First-principles data

At the r²SCAN+D3(BJ)-ATM level, V2Al3 [P4_132] shows a conventional cell volume of 293.8 Å³ and a number of formula units Z of 4.